Computed values

- yttrium scandium oxide YScO3 [I4/mcm, tetragonal]: DFT-PBE volume of the unit cell (20 atoms) 251.4 Å³, volume per atom 12.57 Å³
- strontium lead selenide Sr3PbSe4 [Pm-3m, cubic]: PET-OMAD-S (machine-learned potential) unit cell volume (Z = 1) 235.7 Å³
- Ga2 Ge2 Te5 [P-3m1, trigonal]: DFT (LDA) unit cell volume 226.0 Å³, number of formula units Z 1
- wurtzite AlN [P6_3mc, hexagonal]: r²SCAN-L cell volume 41.52 Å³, number of atoms in the cell 4, volume per atom 10.38 Å³
- potassium rubidium lithium telluride KRb3Li4Te4 [P-1, triclinic]: PBEsol+D4 volume of the unit cell (24 atoms) 721.7 Å³
- mercury cadmium zinc sulfide HgCd2Zn2S5 [R3m, rhombohedral]: DFT-PBE unit-cell volume (hexagonal axes, 30 atoms) 714.4 Å³
- AlO(OH) [Cmc21]: r²SCAN+D4 unit-cell volume 126.6 Å³, number of atoms in the cell 16, volume per atom 7.910 Å³
- gold copper gallium selenide AuCuGa2Se4 [I-4, tetragonal]: DFT-PBEsol unit cell volume (Z = 2) 364.5 Å³
- tantalum vanadium phosphide Ta3VP4 [Pmm2, orthorhombic]: DFT-PBEsol unit cell volume (Z = 1) 118.8 Å³
- niobium titanium silicide NbTiSi [I4/mmm, tetragonal]: DFT-HSE06 volume of the conventional unit cell 187.1 Å³, number of atoms in the cell 12
- calcium niobium oxide Ca2NbO4 [I4/mmm, tetragonal]: DFT-r2SCAN volume of the unit cell (14 atoms) 188.6 Å³
- intermetallic MoCo2Ag [P4/mmm, tetragonal]: DFT-PBEsol unit cell volume 51.03 Å³, number of formula units Z 1, volume per atom 12.76 Å³
- strontium bismuth oxide Sr3Bi2O8 [R-3m, rhombohedral]: DFT (LDA) unit cell volume (hexagonal axes, Z = 3) 628.5 Å³
- monoclinic InNbO4: MACE-MPA-0 (machine-learned potential) cell volume (12 atoms) 151.7 Å³
- intermetallic ScFe3 [R-3m, rhombohedral]: DFT-r2SCAN cell volume (hexagonal axes, Z = 9) 513.4 Å³
- Lu2NbRuOs2 [P4/mmm]: DFT-r2SCAN volume of the unit cell 104.6 Å³, number of formula units Z 1, volume per atom 17.44 Å³
- barium vanadium sulfide Ba2VS4 [I4/mmm, tetragonal]: DFT-PBEsol unit-cell volume 328.0 Å³, number of formula units Z 2
- body-centered cubic Mo: EAM (force field) volume of the conventional unit cell 31.26 Å³, number of atoms in the cell 2, volume per atom 15.63 Å³
- Bi2 Cl1 O4 Y1 [P4/mmm, tetragonal]: DFT-HSE06 unit cell volume (Z = 1) 133.4 Å³
- Ag1 B2 F8 [C2/m, monoclinic]: r²SCAN+rVV10 unit cell volume (Z = 2) 245.3 Å³, volume per atom 11.15 Å³
- Re3Fe2Co3 [Pm]: DFT-PBEsol conventional cell volume (Z = 1) 96.18 Å³, volume per atom 12.02 Å³
- ScCN2F [Cmcm]: DFT-PBEsol volume of the conventional unit cell 207.0 Å³, number of atoms in the cell 20
- Be1 Hg4 S1 Se4 [R3m, rhombohedral]: DFT-HSE06 unit cell volume (hexagonal axes, 30 atoms) 785.7 Å³
- Li3NbS4 [P-43m]: optB88-vdW unit cell volume 215.0 Å³, number of atoms in the cell 8